Computed values

Calculations on Y3Sc3IrTe2 (P-62m) with r2SCAN yield a total spin magnetic moment with spin-orbit coupling of 1.21 μB per formula unit. With r2SCAN+U, we obtain for Ce4CIBr4 (C2/m) a total spin magnetic moment with spin-orbit coupling of 1.59 μB per formula unit. Calculations on CaBiUO2 (No. 107) with r2SCAN yield a total spin magnetic moment with spin-orbit coupling of 1.77 μB per formula unit. With r2SCAN, we obtain for La8CoPt2 (No. 12) a total spin magnetic moment with spin-orbit coupling of 0.70 μB per formula unit. Calculations on Cs5Ac2F12 (No. 12) with r2SCAN yield a total spin magnetic moment with spin-orbit coupling of 0.88 μB per formula unit. Calculations on Y11Ir5O28 (No. 1) with r2SCAN yield a total spin magnetic moment with spin-orbit coupling of 1.74 μB per formula unit. With r2SCAN, we obtain for Y5Pt2In (No. 140) a total spin magnetic moment with spin-orbit coupling of 0.60 μB per formula unit. With r2SCAN, we obtain for Sc5HfC4 (No. 12) a total spin magnetic moment with spin-orbit coupling of 1.09 μB per formula unit. With r2SCAN, we obtain for La3Mg4Sn4 (No. 71) a total spin magnetic moment with spin-orbit coupling of 0.87 μB per formula unit. With r2SCAN, we obtain for Ta2Ru3Al (No. 123) a total spin magnetic moment with spin-orbit coupling of 0.37 μB per formula unit. With r2SCAN+rVV10, we obtain for Ba2La2Sb2O (I4/mmm) a total spin magnetic moment with spin-orbit coupling of 0.46 μB per formula unit. With r2SCAN+U, we obtain for Ce3Th2O9 (Cm) a total spin magnetic moment with spin-orbit coupling of 1.97 μB per formula unit.